DFT results

Li2O6ReY (space group R3); r²SCAN, for one domain at 0 K; magnitude of the longitudinal piezoelectric coefficient d33 along c 5.0 pC/N
Co2HfZn (space group Fm-3m); r2SCAN meta-GGA; mean atomic volume 14 Å³ per atom